First-principles data

At the r2SCAN meta-GGA level, Li3Ac2InPb4 [P-4m2] shows a real part of the relative permittivity at 633 nm of 9.4 and an absorptive part ε_2 of the complex permittivity for 633 nm light of 22. According to DFT (PBEsol), the (11-20) Ni3AuInBi surface [P3m1] (6.6 Å slab) has a DOS within ~0.2 eV of E_F of 0.708 states/eV per atom. At the r2SCAN meta-GGA level, Pd7Te3 [C2/m] shows a bulk resistivity times mean free path along the axis where the product is largest of 22.0 ×10⁻¹⁶ Ω m². At the r2SCAN+U level, Ba4MnSn3O12 [Im-3m] shows a magnitude of the Mn spin magnetic moment with spin-orbit coupling of 2.73 μ_B and a spin contribution to the total magnetic moment with SOC of 3.00 μB per formula unit. According to r2SCAN meta-GGA, Cs2Li2TiO4 [P-1] has a theoretical E_g of 4.7 eV. At the r2SCAN + spin-orbit coupling level, LiSrBi [Pnma] (remark: The undoped crystal's own electrons and holes change the coefficient by 10 μV/K or more up to 10¹⁸ per cm³ at 600 K and up to 10¹⁹ at 900 K, and the second set's often at heavier doping and lower temperature too. Those values hang on the gap, and on giving electrons and holes the same relaxation time. r2SCAN usually makes a gap too narrow) shows a Seebeck coefficient at zero doping and T = 300 K of 238 uV/K, a Seebeck coefficient at zero doping and T = 600 K of 86 uV/K and a Seebeck coefficient at zero doping and T = 900 K of 47 uV/K. At the r2SCAN+rVV10 level, a cubic GaN (110)/cubic RuSi (110) junction shows a work of separation (WoS) of 2.77 J/m², a shortest distance across the interface of 1.73 Å and a dipole potential step across the interface of -1.25 eV. At the r2SCAN+rVV10 level, AuSb2Te [R-3m] shows a bare plasma frequency ω_pl of 8.86 eV, a square root of the mean-square Fermi velocity of 12.6 ×10⁵ m/s, a ρ·λ of 8.20 ×10⁻¹⁶ Ω m², a plasma frequency along the direction where it is lowest of 8.42 eV, an ω_p,max of 9.67 eV and a ρ × λ (best axis) of 6.98 ×10⁻¹⁶ Ω m². At the PET-OMAD-S (machine-learned potential) level, CdPb5Se3Te3 [P3m1] shows a stiffness matrix element C44 of 9.58 GPa and a Hill-averaged Poisson ratio of 0.411. At the r2SCAN+U level, Cu2Mn3Sn(PO4)6 [P1] shows an energy above the hull (EAH) of 58 meV/atom, a D_calc of 3.76 g/cm³ and a heat of formation with spin-orbit effects included of -2.107 eV atom⁻¹. According to HSE06 hybrid DFT, Fe13O15 [P-1] has a theoretical smallest direct band-gap energy E_g,dir of 1.99 eV. According to r2SCAN shifted to the HSE06 gap + spin-orbit coupling, LiPbGaF6 [P312] has a real part of the refractive index at 589 nm with the electric field perpendicular to c of 1.60 and a n_c(589 nm) of 1.62.